{"compound": "HgNa2O2", "space_group": "I4/mmm, #139", "method": "MACE-MPA-0 (machine-learned potential)", "cell volume V (10 atoms) [Å³]": 163.6, "volume per atom [Å³]": 16.36}
{"compound": "Ni2Nb2GeSi3", "space_group": "Pm, #6", "method": "SevenNet-l3i5 (machine-learned potential)", "remark": "doubtful: it relaxed to a cell whose proportions differ from the given one's by over 8%", "cell volume V (8 atoms) [Å³]": 118.5}
{"compound": "Y5ZnSe4", "space_group": "I4/m", "method": "r2SCAN meta-GGA", "cell volume V (20 atoms) [Å³]": 486.0}
{"compound": "U2CeTl3Te6", "space_group": "C2/m, #12", "method": "r2SCAN+rVV10", "cell volume V (24 atoms) [Å³]": 866.6}
{"compound": "thiospinel zinc thiochromite", "method": "DFT (PBEsol)", "cell volume V [Å³]": 955.4, "number of formula units Z": 8}
{"compound": "Tl2UCl5", "space_group": "Pnma", "method": "r2SCAN+rVV10", "cell volume V (Z = 4) [Å³]": 894.1}
{"compound": "NbW2S3Se3", "space_group": "P3m1", "method": "GFN1-xTB (tight binding)", "remark": "doubtful: it relaxed to a cell whose proportions differ from the given one's by over 8%", "cell volume V (9 atoms) [Å³]": 157.3, "volume per atom [Å³]": 17.47}
{"compound": "FeZn3Te4", "space_group": "P-4m2, #115", "method": "r2SCAN meta-GGA", "cell volume V (Z = 1) [Å³]": 227.8}
{"compound": "NbTaLi2O6", "space_group": "R3, #146", "method": "DFT (PBEsol)", "cell volume V (hexagonal axes, 30 atoms) [Å³]": 331.7}
{"compound": "AlCuZr", "space_group": "Imma, #74", "method": "DFT (PBEsol)", "cell volume V [Å³]": 190.3, "number of formula units Z": 4}
{"compound": "Al2Ru2LaB", "space_group": "P4/mmm, #123", "method": "r2SCAN+rVV10", "cell volume V (Z = 1) [Å³]": 100.0}
{"compound": "LiGaSe2", "space_group": "Pmn21", "method": "DFT (PBE)", "cell volume V (8 atoms) [Å³]": 195.8}
{"compound": "Cs3Ca2Mo2O8(AsO4)", "space_group": "C2/c", "method": "r2SCAN meta-GGA", "cell volume V (80 atoms) [Å³]": 1491}
{"compound": "ZrPt2Ag", "space_group": "P4/mmm", "method": "DFT (PBEsol)", "cell volume V [Å³]": 67.33, "number of formula units Z": 1}
{"compound": "NiCoMo2", "space_group": "Pmmm, #47", "method": "PET-OMat-S (machine-learned potential)", "cell volume V (Z = 1) [Å³]": 52.04}
{"compound": "TiMoB4", "space_group": "P6/mmm", "method": "r2SCAN meta-GGA", "cell volume V [Å³]": 51.48, "number of atoms in the cell": 6}
{"compound": "Sn2CuAg2Pt", "space_group": "Immm, #71", "method": "DFT (PBEsol)", "cell volume V (Z = 2) [Å³]": 219.4, "volume per atom [Å³]": 18.28}
{"compound": "Al5ZrTaTi", "space_group": "P4/mmm, #123", "method": "PET-OMat-S (machine-learned potential)", "cell volume V (8 atoms) [Å³]": 136.0, "volume per atom [Å³]": 17.00}
{"compound": "Th3CeO8", "space_group": "I4/mmm, #139", "method": "r2SCAN meta-GGA", "cell volume V (24 atoms) [Å³]": 344.4, "volume per atom [Å³]": 14.35}
{"compound": "Ca2Ge3O8", "space_group": "C2/m", "method": "r2SCAN meta-GGA", "cell volume V [Å³]": 303.4, "number of atoms in the cell": 26}
{"compound": "AlGaCo2Mn2Ti2", "space_group": "P-4m2, #115", "method": "PET-OMat-S (machine-learned potential)", "cell volume V [Å³]": 100.4, "number of atoms in the cell": 8}
{"compound": "NbHf", "space_group": "Cmmm, #65", "method": "DFT-LDA", "cell volume V (Z = 2) [Å³]": 74.51}
{"compound": "Au3Mo", "space_group": "I4/mmm, #139", "method": "DFT (PBEsol)", "cell volume V (8 atoms) [Å³]": 133.7, "volume per atom [Å³]": 16.72}
{"compound": "NaHgAs", "space_group": "Cmcm", "method": "r2SCAN+rVV10", "cell volume V [Å³]": 309.0, "number of atoms in the cell": 12}